DFT results

1. SnPbO2 (#99), nanosheet, number of layers: 2: rev-vdW-DF2 energy of cleavage 0.6 J/m2